{"formula": "Au₂CdSe₄Sn", "sg": "I4̄2m", "xc": "LDA", "unit cell volume [Å³]": 420.4, "number of atoms in the cell": 16}
{"formula": "BaGa₄Sn", "sg": "P3m1", "xc": "r2SCAN", "unit cell volume (6 atoms) [Å³]": 145.8, "volume per atom [Å³]": 24.30}
{"formula": "ZrSnGeSi3N8", "sg": "R3m", "xc": "PBEsol", "unit cell volume (hexagonal axes) [Å³]": 431.5, "number of atoms in the cell": 42}
{"formula": "ClMgS₂Sb", "sg": "C2/m", "xc": "r2SCAN+rVV10", "unit cell volume [Å³]": 445.6, "number of formula units Z": 4, "volume per atom [Å³]": 22.28}
{"formula": "BrMgSbSe₂", "sg": "C2/m", "xc": "r2SCAN+rVV10", "unit cell volume [Å³]": 517.2, "number of formula units Z": 4}
{"formula": "Nb₂O₆V", "sg": "C2/m", "xc": "r2SCAN", "unit cell volume [Å³]": 224.0, "number of atoms in the cell": 18}
{"formula": "Pt6SnSi2", "sg": "P-62m", "xc": "PET-OMAD-S (machine-learned potential)", "unit cell volume (9 atoms) [Å³]": 138.9}
{"formula": "B2 GdRh", "xc": "r2SCAN", "unit cell volume (2 atoms) [Å³]": 40.96, "volume per atom [Å³]": 20.48}
{"formula": "Ra2ZnSO6", "sg": "Fm-3m", "xc": "HSE06", "unit cell volume (40 atoms) [Å³]": 505.6, "volume per atom [Å³]": 12.64}
{"formula": "Ba2WGaO6", "sg": "Fm-3m", "xc": "LDA", "unit cell volume (40 atoms) [Å³]": 500.5}
{"formula": "ordered Cd₀.₅Zn₀.₅O", "sg": "P3m1", "xc": "MACE-MPA-0 (machine-learned potential)", "unit cell volume [Å³]": 58.33, "number of atoms in the cell": 4, "volume per atom [Å³]": 14.58}
{"formula": "Al₂GaSb₃", "sg": "P3̄m1", "xc": "vdW-DF2", "unit cell volume (12 atoms) [Å³]": 375.4}
{"formula": "Ir5Pt3", "sg": "I-4m2", "xc": "PBEsol", "unit cell volume [Å³]": 230.7, "number of formula units Z": 2}
{"formula": "V6C5", "sg": "P3112", "xc": "r2SCAN", "unit cell volume [Å³]": 320.1, "number of formula units Z": 3, "volume per atom [Å³]": 9.700}
{"formula": "CsNpO₆Ta", "sg": "Imma", "xc": "r2SCAN+U", "unit cell volume (36 atoms) [Å³]": 619.9, "volume per atom [Å³]": 17.22}
{"formula": "TiVN2", "sg": "Pmmn", "xc": "r2SCAN", "unit cell volume (8 atoms) [Å³]": 74.32}